With r²SCAN+rVV10, we obtain for HgZnGeSe4 (space group I-4) a conventional cell volume of 362.3 Å³, a number of atoms in the cell of 14 and a volume per atom of 25.88 Å³. With r²SCAN+U+rVV10, we obtain for K2MgCrCl6 (space group I4/mmm, no. 139) a conventional cell volume (20 atoms) of 488.2 Å³. Calculations on ScTa2Ru (space group Immm) with PET-OMat-S (machine-learned potential) yield a conventional cell volume (Z = 2) of 141.2 Å³. Calculations on LiCaCoH6 (space group F-43m, no. 216) with PBEsol yield a conventional cell volume (36 atoms) of 298.7 Å³. With PBEsol, we obtain for ZrTaN2 (space group C2/m, no. 12) a conventional cell volume (16 atoms) of 177.0 Å³ and a volume per atom of 11.06 Å³. With LDA, we obtain for AgSn4 (space group Ccce, no. 68) a conventional cell volume (Z = 4) of 492.1 Å³. With r2SCAN, we obtain for NaLiTa2Se4 (space group P-3m1, no. 164) a conventional cell volume of 152.6 Å³, a number of formula units Z of 1 and a volume per atom of 19.08 Å³. Calculations on Ga2AlB2Sb5 (space group R3m, no. 160) with LDA yield a conventional cell volume (hexagonal axes, 30 atoms) of 712.4 Å³. With r²SCAN+rVV10, we obtain for Ca4Bi6O13 (space group Amm2) a conventional cell volume of 735.1 Å³ and a number of atoms in the cell of 46. With r²SCAN+U, we obtain for CoF3 (cobalt(III) fluoride) (space group C2/c, no. 15) a conventional cell volume of 192.0 Å³ and a number of atoms in the cell of 16. With RPBE, we obtain for HfWS8 (space group P422) a conventional cell volume of 198.4 Å³ and a number of atoms in the cell of 10. With r2SCAN, we obtain for famatinite Cu3SbS4 a conventional cell volume (Z = 2) of 309.8 Å³ and a volume per atom of 19.36 Å³. Calculations on SrCuSn (space group P-6m2, no. 187) with r2SCAN yield a conventional cell volume of 78.96 Å³ and a number of formula units Z of 1. Calculations on BaRh2B2 (space group I4/mmm, no. 139) with r2SCAN yield a conventional cell volume (10 atoms) of 174.8 Å³ and a volume per atom of 17.48 Å³. Calculations on SnSi2O6 (space group C2) with r2SCAN yield a conventional cell volume of 252.3 Å³ and a number of formula units Z of 2. With r²SCAN+rVV10, we obtain for BaHfCl6 (space group P-31c, no. 163) a conventional cell volume (Z = 2) of 491.2 Å³. With r2SCAN, we obtain for La4O4(SeO3)Se (space group P-1, no. 2) a conventional cell volume of 463.8 Å³ and a number of formula units Z of 2. With r²SCAN+U, we obtain for BiCrO3 (bismuth chromite) (space group R-3c, no. 167) a conventional cell volume (hexagonal axes) of 347.4 Å³ and a number of formula units Z of 6. With r²SCAN+rVV10, we obtain for Rb3S2F (space group P4/mmm, no. 123) a conventional cell volume of 173.8 Å³ and a number of formula units Z of 1. Calculations on TaW4 (space group I4/m, no. 87) with r2SCAN yield a conventional cell volume (10 atoms) of 162.4 Å³. Calculations on BaTiO3 (barium titanium oxide) (space group Amm2, no. 38) with RPBE yield a conventional cell volume (10 atoms) of 140.5 Å³. With r2SCAN, we obtain for Li3W2N5 (space group I41, no. 80) a conventional cell volume (80 atoms) of 1083 Å³. Calculations on Ti2Co3Ir (space group R-3m, no. 166) with MACE-MPA-0 (machine-learned potential) yield a conventional cell volume (hexagonal axes) of 239.1 Å³, a number of formula units Z of 3 and a volume per atom of 13.28 Å³. Calculations on BaCr2SnS5 (space group I4/mmm, no. 139) with r2SCAN yield a conventional cell volume of 968.4 Å³, a number of atoms in the cell of 36 and a volume per atom of 26.90 Å³.